Simulation summary

[r²SCAN+rVV10] C7H13N5 in P-1: energy above the hull (EAH) = 194 meV/atom, cohesive energy = 4.39 eV atom⁻¹, density = 1.42 g/cm³
[r²SCAN+rVV10] FrCmSe2 in R-3m, No. 166: energy above the hull (EAH) = 0.0 meV/atom, density = 7.64 g/cm³, total magnetization = 0.00 μB per formula unit, ΔHf (incl. SOC) = -1.881 eV atom⁻¹
[r2SCAN] Sr3Sc2O5Se in P4/mmm, No. 123: energy above the hull (EAH) = 27 meV/atom, cohesive energy = 6.01 eV atom⁻¹, density = 4.65 g/cm³
[r2SCAN] Cs2NaScH6 in Fm-3m, No. 225: energy above the hull (EAH) = 21 meV/atom, cohesive energy = 2.43 eV atom⁻¹, density = 3.09 g/cm³
[r²SCAN+U] K3CeSb2O6 in P-3m1, No. 164: energy above the hull (EAH) = 0.0 meV/atom, density = 4.18 g/cm³
[r²SCAN+U] Li2VBr4 in Cmmm: energy above the hull (EAH) = 3 meV/atom, density = 3.89 g/cm³
[r²SCAN+rVV10] RbDy2Ag3Te5 in Cmcm (remark: 4f levels left out): energy above the hull (EAH) = 0.0 meV/atom, density = 6.90 g/cm³, ΔHf (incl. SOC) = -1.018 eV atom⁻¹
[r²SCAN+rVV10] C14H10F4I2N6 in P21/c: energy above the hull (EAH) = 331 meV/atom, cohesive energy = 4.83 eV atom⁻¹, density = 2.34 g/cm³, ΔHf (incl. SOC) = -0.199 eV atom⁻¹
[r2SCAN] KLiHfO3 in Cmcm: energy above the hull (EAH) = 24 meV/atom, cohesive energy = 5.73 eV atom⁻¹, density = 5.64 g/cm³, ΔHf (incl. SOC) = -2.842 eV atom⁻¹
[r²SCAN+U] BaCoSiO4 in P6_3, No. 173: energy above the hull (EAH) = 17 meV/atom, density = 4.58 g/cm³
[r2SCAN] Ca4CeN4 in C2/m, No. 12: energy above the hull (EAH) = 40 meV/atom, cohesive energy = 4.66 eV atom⁻¹, density = 3.69 g/cm³
[r2SCAN] AgPuMo2O8 in I-4, No. 82: energy above the hull (EAH) = 13 meV/atom, cohesive energy = 5.60 eV atom⁻¹, density = 6.94 g/cm³, ΔHf (incl. SOC) = -2.243 eV atom⁻¹
[r²SCAN+rVV10] C7H16N2O in P2_12_12, No. 18: energy above the hull (EAH) = 56 meV/atom, cohesive energy = 4.27 eV atom⁻¹, density = 1.17 g/cm³
[r²SCAN+rVV10] Cs2RbGaBi2 in Ibam, No. 72: energy above the hull (EAH) = 22 meV/atom, cohesive energy = 2.23 eV atom⁻¹, density = 5.23 g/cm³, ΔHf (incl. SOC) = -0.473 eV atom⁻¹
[r²SCAN+rVV10] ScUSe4 in P2/m: energy above the hull (EAH) = 56 meV/atom, cohesive energy = 5.06 eV atom⁻¹, density = 5.98 g/cm³, ΔHf (incl. SOC) = -1.571 eV atom⁻¹
[r2SCAN] CaAg2MgF6 in P2_1/c, No. 14: energy above the hull (EAH) = 37 meV/atom, cohesive energy = 4.34 eV atom⁻¹, density = 4.87 g/cm³
[r²SCAN+rVV10] Ba2Rh in P-3m1, No. 164: energy above the hull (EAH) = 54 meV/atom, cohesive energy = 3.56 eV atom⁻¹, density = 5.03 g/cm³
[r2SCAN] BaNd2Ti3O10 in Cmcm, No. 63 (remark: 4f levels left out): energy above the hull (EAH) = 9 meV/atom, density = 5.78 g/cm³
[r²SCAN+rVV10] MgGeF4 in C2, No. 5: energy above the hull (EAH) = 92 meV/atom, cohesive energy = 4.57 eV atom⁻¹, density = 3.50 g/cm³
[r²SCAN+rVV10] Na2H4TeO6 in C2/c, No. 15: energy above the hull (EAH) = 0.0 meV/atom, cohesive energy = 3.79 eV atom⁻¹, density = 3.48 g/cm³, ΔHf (incl. SOC) = -1.379 eV atom⁻¹
[r²SCAN+U] CoMnWO6 in P-31c, No. 163: energy above the hull (EAH) = 59 meV/atom, density = 6.90 g/cm³
[r2SCAN] RbTlO2 in R-3m, No. 166: energy above the hull (EAH) = 0.0 meV/atom, cohesive energy = 3.25 eV atom⁻¹, density = 7.94 g/cm³, ΔHf (incl. SOC) = -1.096 eV atom⁻¹
[r²SCAN+U] orthorhombic Ca3Mn2O7 in Cmc2_1, No. 36: energy above the hull (EAH) = 5 meV/atom, density = 4.28 g/cm³
[r²SCAN+rVV10] ordered KI0.8Cl0.2 in Immm, No. 71: energy above the hull (EAH) = 17 meV/atom, cohesive energy = 2.97 eV atom⁻¹, density = 3.04 g/cm³, ΔHf (incl. SOC) = -1.784 eV atom⁻¹
[r²SCAN+U] MnCr2F8 in I-42m, No. 121: energy above the hull (EAH) = 42 meV/atom, density = 4.21 g/cm³
[r²SCAN+U+rVV10] CsKMnBr4 in P21/m: energy above the hull (EAH) = 43 meV/atom, density = 3.66 g/cm³
[r²SCAN+rVV10] LaSbS3 in P2_1/c, No. 14: energy above the hull (EAH) = 36 meV/atom, cohesive energy = 4.64 eV atom⁻¹, density = 4.61 g/cm³, ΔHf (incl. SOC) = -1.389 eV atom⁻¹
[r2SCAN] SrSbO2Br in Cmcm, No. 63: energy above the hull (EAH) = 0.0 meV/atom, cohesive energy = 4.48 eV atom⁻¹, density = 5.31 g/cm³, ΔHf (incl. SOC) = -2.196 eV atom⁻¹
[r2SCAN] Fr2Mg3H8 in C2/m, No. 12: energy above the hull (EAH) = 38 meV/atom, density = 3.87 g/cm³, ΔHf (incl. SOC) = -0.259 eV atom⁻¹
[r2SCAN] HfNH in F-43m: energy above the hull (EAH) = 0.0 meV/atom, cohesive energy = 5.83 eV atom⁻¹, density = 10.56 g/cm³, ΔHf (incl. SOC) = -1.328 eV atom⁻¹
[r2SCAN] Na5RhO4 in C2/m, No. 12: energy above the hull (EAH) = 27 meV/atom, cohesive energy = 3.55 eV atom⁻¹, density = 3.30 g/cm³
[r2SCAN] CsH3 in Cmcm: energy above the hull (EAH) = 19 meV/atom, cohesive energy = 2.03 eV atom⁻¹, density = 2.73 g/cm³